Computed values

NiPd3Au3Al (C2) was studied in SevenNet-0 (machine-learned potential), where its V/N equals 15.7 A^3/atom.